DFT-PBEsol predicts that orthorhombic LiSb3O4I2 in Amm2 has a softest optical mode frequency at q = 0 (negative if unstable) of 58.06 1/cm, a ⟨ε∞⟩ of 7.803 and a long-wavelength refractive index n∞ averaged over polarisation directions of 2.793.